Simulation summary

ordered RhIn$_{0.25}$Al$_{0.75}$ (space group P4/mmm), -3% equibiaxial strain in (001), other strain components zero by PET-OMAD-S (machine-learned potential) => ΔE vs. the undeformed cell 33.61 meV atom⁻¹, average in-plane normal stress (+ tensile, − compressive) -13.86 GPa
YSc$_{2}$InN$_{4}$ (space group Pmm2), (010) biaxial strain, ε = -2% by r2SCAN => ΔE vs. the undeformed cell 13.36 meV atom⁻¹, average in-plane normal stress (+ tensile, − compressive) -8.682 GPa
B20 RuGe, +1.5% strain applied along the [001] axis by r2SCAN+rVV10 => ΔE vs. the undeformed cell 1.482 meV atom⁻¹, applied uniaxial stress (σ > 0 for tension) 2.187 GPa
FePt4Ni4 (space group I4/mmm), -1.6% uniaxial strain along [100] by MACE-MPA-0 (machine-learned potential) => ΔE vs. the undeformed cell 2.630 meV atom⁻¹, applied uniaxial stress (σ > 0 for tension) -4.090 GPa
Fe$_{14}$CoCd (space group Cmmm), +2.4% equibiaxial strain in (001), other strain components zero by r2SCAN (remark: doubtful) => ΔE vs. the undeformed cell 15.78 meV atom⁻¹
Ni$_{2}$Al$_{3}$ (space group I4/mmm), -2.4% strain applied along the [100] axis by MEAM (force field) => ΔE vs. the undeformed cell 0.693 meV atom⁻¹, applied uniaxial stress (σ > 0 for tension) -1.063 GPa
ScGaAlN3 (space group P3m1), +0.75% biaxial strain in the (0001) plane by r2SCAN => ΔE vs. the undeformed cell 1.890 meV atom⁻¹, average in-plane normal stress (+ tensile, − compressive) 4.329 GPa
Ni$_{3}$Au$_{2}$Zn$_{3}$ (space group P$\bar{4}$m2), ε = +1.5% along [001], all other strain components zero by CHGNet 0.3.0 (machine-learned potential) => ΔE vs. the undeformed cell 1.378 meV atom⁻¹, applied uniaxial stress (σ > 0 for tension) 2.030 GPa
SnS$_{2}$ (space group R$\bar{3}$m), +1.6% equibiaxial strain in (0001), other strain components zero by rev-vdW-DF2 => ΔE vs. the undeformed cell 5.362 meV atom⁻¹, average in-plane normal stress (+ tensile, − compressive) 2.225 GPa
ZnAl4As4S (space group R3m), +1.6% biaxial strain in the (0001) plane by r2SCAN => ΔE vs. the undeformed cell 5.767 meV atom⁻¹, average in-plane normal stress (+ tensile, − compressive) 2.530 GPa
Ca2AlF8 (space group C2/m), +4.5% shear strain between [100] and [010] by SevenNet-0 (machine-learned potential) => ΔE vs. the undeformed cell 0.793 meV atom⁻¹, τ$_{shear}$ 0.455 GPa
titanite-type CaGe$_{2}$O$_{5}$ (space group C2/c), +2.4% equibiaxial strain in (100), other strain components zero by PET-OMat-S+D3(BJ) (machine-learned potential) => ΔE vs. the undeformed cell 13.30 meV atom⁻¹, average in-plane normal stress (+ tensile, − compressive) 7.263 GPa
ordered Ge$_{0.125}$Si$_{0.875}$ (space group Pmm2), +1% strain applied along the [001] axis by PBEsol => ΔE vs. the undeformed cell 0.746 meV atom⁻¹, applied uniaxial stress (σ > 0 for tension) 1.188 GPa
NbS$_{2}$, two-dimensional structure, uniaxial strain of -1% in the sheet plane, transverse to the shortest primitive vector by PET-OMat-S (machine-learned potential) => ΔE vs. the undeformed cell 0.649 meV atom⁻¹, 2D uniaxial stress σ (positive in tension) -0.693 N/m
chalcopyrite CuBSe$_{2}$ (space group I$\bar{4}$2d), (001) biaxial strain, ε = -1.5% by vdW-DF-cx => ΔE vs. the undeformed cell 3.702 meV atom⁻¹, average in-plane normal stress (+ tensile, − compressive) -2.193 GPa
orthorhombic BaSi2 (space group Pnma), -3% uniaxial strain along [010], other dimensions held by PBEsol => ΔE vs. the undeformed cell 5.586 meV atom⁻¹, applied uniaxial stress (σ > 0 for tension) -2.204 GPa
NaGaO$_{2}$ (space group R$\bar{3}$m), (0001) biaxial strain, ε = +2% by r2SCAN => ΔE vs. the undeformed cell 9.297 meV atom⁻¹, average in-plane normal stress (+ tensile, − compressive) 7.060 GPa
ordered Ga$_{0.5}$Al$_{0.5}$Se (space group I4/mcm), +1.5% equibiaxial strain in (001), other strain components zero by SCAN+rVV10 => ΔE vs. the undeformed cell 1.870 meV atom⁻¹, average in-plane normal stress (+ tensile, − compressive) 1.014 GPa
Cs$_{2}$K$_{2}$Mg$_{4}$SbAs$_{3}$ (space group I4mm), (001) biaxial strain, ε = +1.5% by PBEsol+D3(BJ) => ΔE vs. the undeformed cell 2.244 meV atom⁻¹, average in-plane normal stress (+ tensile, − compressive) 0.865 GPa
TiVGe (space group P4/nmm), [001], [110] shear strain component = +3.6% by PET-MAD-S 1.6 (machine-learned potential) => ΔE vs. the undeformed cell 4.381 meV atom⁻¹, τ$_{shear}$ 2.619 GPa
SrAl4O7 (space group C2/c), -1% uniaxial strain along [010] by SevenNet-0 (machine-learned potential) => ΔE vs. the undeformed cell 0.645 meV atom⁻¹, applied uniaxial stress (σ > 0 for tension) -1.522 GPa
2H-WS$_{2}$ (space group P6$_{3}$/mmc), (0001) biaxial strain, ε = -2% by PET-OMAD-S+D3(BJ) (machine-learned potential) => ΔE vs. the undeformed cell 14.06 meV atom⁻¹, average in-plane normal stress (+ tensile, − compressive) -7.095 GPa
matlockite-type CaFCl, (001) biaxial strain, ε = -2.4% by PBEsol => ΔE vs. the undeformed cell 5.028 meV atom⁻¹, average in-plane normal stress (+ tensile, − compressive) -2.005 GPa
Al$_{8}$P$_{4}$As$_{3}$Sb (space group P3m1), -0.75% strain applied along the [11$\bar{2}$0] axis by SevenNet-0 (machine-learned potential) => ΔE vs. the undeformed cell 0.350 meV atom⁻¹, applied uniaxial stress (σ > 0 for tension) -0.651 GPa
LaLu$_{3}$N$_{2}$Se$_{2}$F$_{2}$ (space group Cm), (010) biaxial strain, ε = -0.5% by PBEsol => ΔE vs. the undeformed cell 0.390 meV atom⁻¹, average in-plane normal stress (+ tensile, − compressive) -0.682 GPa
Pd$_{6}$Cu$_{2}$B (space group Fm$\bar{3}$m), +3% equibiaxial strain in (001), other strain components zero by PBEsol (remark: doubtful) => ΔE vs. the undeformed cell 25.98 meV atom⁻¹
Li2MgBr4 (space group Cmmm), +0.8% uniaxial strain along [010] by SevenNet-0 (machine-learned potential) => ΔE vs. the undeformed cell 0.090 meV atom⁻¹, applied uniaxial stress (σ > 0 for tension) 0.147 GPa
Pu2C3-type Y$_{2}$C$_{3}$, -3% strain applied along the [110] axis by PET-OMat-S (machine-learned potential) => ΔE vs. the undeformed cell 3.841 meV atom⁻¹, applied uniaxial stress (σ > 0 for tension) -4.186 GPa
PdSiTe (space group Pca2$_{1}$), (100) biaxial strain, ε = +1% by PBEsol => ΔE vs. the undeformed cell 2.671 meV atom⁻¹, average in-plane normal stress (+ tensile, − compressive) 2.118 GPa
Ag2HgGeTe4 (space group I-42m), +1% biaxial strain in the (100) plane by rev-vdW-DF2 => ΔE vs. the undeformed cell 0.582 meV atom⁻¹, average in-plane normal stress (+ tensile, − compressive) 0.308 GPa
TiNb$_{3}$CN$_{3}$ (space group P3m1), -1.2% strain applied along the [11$\bar{2}$0] axis by PET-MAD-S 1.6 (machine-learned potential) => ΔE vs. the undeformed cell 1.248 meV atom⁻¹, applied uniaxial stress (σ > 0 for tension) -2.984 GPa
VW$_{4}$Ge$_{3}$ (space group I4/mcm), (001) biaxial strain, ε = -0.75% by SevenNet-0 (machine-learned potential) => ΔE vs. the undeformed cell 1.580 meV atom⁻¹, average in-plane normal stress (+ tensile, − compressive) -2.197 GPa